Computed values

Formula	Space group	Method	Remark	Result
ScInZnN	Cmcm	PET-MAD-S 1.6 (machine-learned potential)	-	unit-cell volume (16 atoms) 268.7 Å³
tetragonal potassium scandium telluride (KScTe2)	I4/mcm	DFT (r2SCAN)	-	unit-cell volume 573.3 Å³; number of atoms in the cell 16
cubic strontium dihydride	Fm-3m	MS2	-	unit-cell volume 201.2 Å³; number of formula units Z 4; volume per atom 16.76 Å³
orthorhombic RuAsP	Pmn2_1	PET-OMat-S+D3(BJ) (machine-learned potential)	-	unit-cell volume (Z = 2) 92.40 Å³; volume per atom 15.40 Å³
TiNbRu2	Fm-3m	DFT-PBE	-	unit-cell volume (Z = 4) 244.6 Å³
Mg5CdHg2Se8	Cm	DFT-PBEsol	-	unit-cell volume 865.7 Å³; number of formula units Z 2; volume per atom 27.05 Å³
tetragonal In2PTe	P4/mmm	DFT-PBEsol	-	unit-cell volume 98.97 Å³; number of formula units Z 1; volume per atom 24.74 Å³
monoclinic Cs2Pd(SeO3)2	C2/m	DFT (r2SCAN)	-	unit-cell volume 477.2 Å³; number of atoms in the cell 22; volume per atom 21.69 Å³
orthorhombic lanthanum magnesium zinc selenide (La2MgZnSe5)	Cmc2_1	DFT (r2SCAN)	-	unit-cell volume 880.9 Å³; number of formula units Z 4
tetragonal intermetallic Co2Ni3Ag	P4/mmm	DFT-PBEsol	-	unit-cell volume (Z = 1) 68.86 Å³
tetragonal Mn2SeTe	P-4m2	PET-OMat-S (machine-learned potential)	not the ground state	unit-cell volume 115.8 Å³; number of formula units Z 1
monoclinic lanthanum yttrium molybdenum nitride (LaYMo2N6)	Pm	DFT (LDA)	-	unit-cell volume (Z = 1) 155.6 Å³
orthorhombic platinum boride (Pt2B)	Fddd	PET-MAD-S 1.6 (machine-learned potential)	-	unit-cell volume 632.6 Å³; number of atoms in the cell 48
hexagonal cesium indium oxide (CsInO2)	P6_3/mmc	DFT-PBE	-	unit-cell volume 141.2 Å³; number of atoms in the cell 8; volume per atom 17.65 Å³
shcherbinaite (divanadium pentoxide)	-	MS2	-	unit-cell volume (14 atoms) 179.8 Å³
face-centered cubic palladium	-	SCAN	-	unit-cell volume 59.08 Å³; number of atoms in the cell 4
orthorhombic sodium indium selenide (NaInSe)	Cmcm	DFT (r2SCAN)	-	unit-cell volume 328.9 Å³; number of formula units Z 4
Cu2Co2TiSnSe8	C2/m	DFT (r2SCAN)	-	unit-cell volume (Z = 2) 563.9 Å³
trigonal In2Al4AsP5	P3m1	GFN1-xTB (tight binding)	-	unit-cell volume (Z = 1) 276.3 Å³
tetragonal intermetallic MgAg4Zn3	P4/mmm	DFT (r2SCAN)	-	unit-cell volume (8 atoms) 128.2 Å³
chalcopyrite CuTlSe2	-	DFT-PBEsol	-	unit-cell volume (16 atoms) 401.8 Å³
RhSbS	P213	hybrid DFT (HSE06)	-	unit-cell volume 218.2 Å³; number of formula units Z 4
Ba3MgTe4	P21/m	DFT (r2SCAN)	-	unit-cell volume 1902 Å³; number of atoms in the cell 48
monoclinic sodium chromium vanadium oxide (NaCrV4O12)	C2/c	r²SCAN+U	-	unit-cell volume (Z = 4) 805.7 Å³; volume per atom 11.19 Å³
monoclinic intermetallic La3CuIn3	C2/m	DFT (r2SCAN)	-	unit-cell volume (Z = 4) 821.2 Å³
triclinic manganese thorium oxide (Mn7ThO12)	P1	DFT (r2SCAN)	-	unit-cell volume 216.2 Å³; number of formula units Z 1
tetragonal AgAl3As2Te2	P-4m2	DFT (r2SCAN)	-	unit-cell volume (Z = 1) 212.5 Å³
tetragonal intermetallic Sc5Co4Sn	P4/mmm	DFT (r2SCAN)	doubtful: it relaxed to a cell whose proportions differ from the given one's by over 8%	unit-cell volume 170.1 Å³; number of formula units Z 1
orthorhombic tantalum silicide (TaSi)	Pnma	SevenNet-0 (machine-learned potential)	-	unit-cell volume (Z = 4) 123.0 Å³
tetragonal titanium nickel hydride (Ti2NiH2)	I4/mmm	DFT-PBEsol	-	unit-cell volume 94.16 Å³; number of formula units Z 2
tetragonal intermetallic Ir2ZnAl	P4/mmm	OFR2	-	unit-cell volume 53.52 Å³; number of atoms in the cell 4; volume per atom 13.38 Å³
rhombohedral Pb3CdSe2Te2	R3m	OFR2	-	unit-cell volume (hexagonal axes) 703.4 Å³; number of formula units Z 3